DFT results

crystal & space group & method & result \\
\hline
LaOsTe₄Tm₄ & Cm, no. 8 & r2SCAN+rVV10 & conventional cell volume 579.0 Å³; number of atoms in the cell 20; volume per atom 28.95 Å³ \\
La2SnGe2 & P4/mbm & PET-MAD-S 1.6 (machine-learned potential) & conventional cell volume 263.2 Å³; number of atoms in the cell 10 \\
CrGa4 & Im-3m & MACE-MPA-0 (machine-learned potential) & conventional cell volume (10 atoms) 183.5 Å³ \\
CsGeLa & Pnma, no. 62 & r²SCAN & conventional cell volume (Z = 4) 440.3 Å³; volume per atom 36.69 Å³ \\
GaTi₂ & P6₃/mmc, no. 194 & vdW-DF-cx & conventional cell volume (6 atoms) 93.90 Å³; volume per atom 15.65 Å³ \\
Cl₃NaZn & C2/c, no. 15 & r2SCAN+rVV10 & conventional cell volume (Z = 8) 997.6 Å³ \\
IrNi₃Sc₄ & Pmmm, no. 47 & r²SCAN & conventional cell volume (Z = 1) 127.1 Å³ \\
Al₄TaTi₃ & C2/m, no. 12 & LDA & conventional cell volume 247.2 Å³; number of formula units Z 2; volume per atom 15.45 Å³ \\